DFT results

r²SCAN gives Nb₆VPt [No. 200] an unscreened Drude plasma energy of 3.78 eV, a lowest plasmon energy ħω_pl of 21.06 eV, a −ε1/ε2 at 633 nm of 0.25, an opaque-surface solar absorptance α_sol of 32 %, a visible light transmission (VLT) through a 10 nm film of 13 % and an interband ε2 averaged over 800–2500 nm of 67.
r²SCAN gives Ta₅W₄Zn [No. 123] an unscreened Drude plasma energy of 4.98 eV, a smallest eigenvalue of the unscreened plasma frequency tensor of 2.83 eV, a lowest plasmon energy ħω_pl of 23.04 eV, a −ε1/ε2 at 633 nm of 0.01, an opaque-surface solar absorptance α_sol of 39 % and a visible light transmission (VLT) through a 10 nm film of 20 %.